DFT results

## CdMgSe₃Zn [R3m]
HSEsol results
cell volume (hexagonal axes): 456.2 Å³
number of formula units Z: 3
volume per atom: 25.34 Å³

## Cl₄GaHg [P1̄]
r²SCAN+D4 results
cell volume V (12 atoms): 327.6 Å³

## Sb4Se3Te3 [Cm]
rVV10 results
unit cell volume (20 atoms): 624.7 Å³
volume per atom: 31.23 Å³

## Pb2SnZnS4 [Pm]
MACE-MPA-0 (machine-learned potential) results
remark: doubtful: it relaxed to a cell whose proportions differ from the given one's by over 8%
volume of the conventional unit cell: 235.0 Å³
number of atoms in the cell: 8